Task: estimate the r²SCAN+rVV10 result for OSnZn [P1, triclinic].
Answer: ΔEf -0.9 eV/atom

Task: estimate the LDA result for GaInN₂ [Pmc2₁, orthorhombic] (remark: doubtful: it includes the strain energy of another functional's geometry).
Answer: ΔEf -0.6 eV/atom

Task: estimate the r²SCAN+D3(BJ) result for Be2F3I [Cm].
Answer: ΔEf -2.7 eV/atom

Task: estimate the r²SCAN+U result for Co₄MgO₈ [C2/m, monoclinic].
Answer: ΔEf -1.3 eV/atom

Q: What does r2SCAN give for B₅Mn₂ [P6₃/mmc, hexagonal]?
A: The ΔEf is -0.2 eV/atom.

Q: What does BLYP give for α-SiZr [Pnma, orthorhombic]?
A: The ΔEf is -0.7 eV/atom.
In experiments on it, the formation enthalpy is -35 kcal/mol, or -0.759 eV/atom (B27 orthorhombic).

Task: estimate the r²SCAN+rVV10 result for Ag2HgSiS4 [I-4].
Answer: ΔEf -0.4 eV/atom

Q: What does r²SCAN+D4 give for MoO₆TeZn [P2₁2₁2, orthorhombic]?
A: The ΔEf is -1.7 eV/atom.

Q: What does r2SCAN give for AlAsO₅Pb [C2/c, monoclinic]?
A: The ΔEf is -2.0 eV/atom.

Q: What does r²SCAN+rVV10 give for Ce₂Cs₂S₆Y [C2/m, monoclinic]?
A: The ΔEf is -2.1 eV/atom.

Q: What does PET-MAD-S 1.6 (machine-learned potential) give for As₂BaIr₂ [I4/mmm, tetragonal]?
A: The ΔEf is -0.8 eV/atom.

Task: estimate the N12 result for CoRh₂Sn [I4/mmm, tetragonal].
Answer: ΔEf -0.3 eV/atom

Q: What does r2SCAN give for SrLaRu2O6 [Pmn21]?
A: The ΔEf is -2.2 eV/atom.

Task: estimate the HSE06+D3(BJ) result for ClI₅IrP₃Rh₂ [Cm, monoclinic].
Answer: ΔEf -0.6 eV/atom

Q: What does r²SCAN+rVV10 give for Cs3ZnBr5 [I4/mcm]?
A: The ΔEf is -1.8 eV/atom.

Q: What does HSE06 give for Co₄NiPd [P6̄m2, hexagonal] (remark: doubtful: it includes the strain energy of another functional's geometry)?
A: The ΔEf is -0.1 eV/atom.

Task: estimate the PBEsol result for CdGaSbSe [R3m, rhombohedral].
Answer: ΔEf -0.3 eV/atom

Q: What does r2SCAN give for Ni₅Os [Cmmm, orthorhombic]?
A: The ΔEf is 0.1 eV/atom.

Q: What does r2SCAN give for Al₃Ga₄Mg [Pmma, orthorhombic]?
A: The ΔEf is 0.1 eV/atom.

Task: estimate the HSE06 result for Al₃BiGaN₃ [P3m1, trigonal] (remark: doubtful: it includes the strain energy of another functional's geometry).
Answer: ΔEf -0.9 eV/atom

Task: estimate the HSE06+D3 result for AgBe2AlTe4 [I-42m].
Answer: ΔEf -0.4 eV/atom

Task: estimate the LDA+SOC result for SbSc₂Te [P4/mmm, tetragonal] (remark: doubtful: it includes the strain energy of another functional's geometry).
Answer: ΔEf -1.1 eV/atom

Task: estimate the r2SCAN result for CuLa₂Ru₂ [C2/c, monoclinic].
Answer: ΔEf -0.1 eV/atom

Q: What does r2SCAN give for orthorhombic BaGeO₃?
A: The ΔEf is -2.5 eV/atom.